crystal & symmetry & functional & highest polar longitudinal optical phonon frequency [1/cm] \\
\hline
MnSb2O6 & P-31m & r²SCAN+U and HSE06 & 709 \\
Cs6InAs3 & P21/m & r²SCAN and r²SCAN+rVV10 & 224 \\